DFT results

| Compound | Space group | Functional | Result |
|---|---|---|---|
| Cs$_4$PuS$_4$ | No. 121 | r²SCAN+rVV10 | nearest neighbours (Pu–S) 2.55 Å; nearest neighbours (Cs–S) 3.49 Å |
| Pr$_3$AsO$_6$ | No. 4 | r2SCAN | density 6.06 g/cm³ |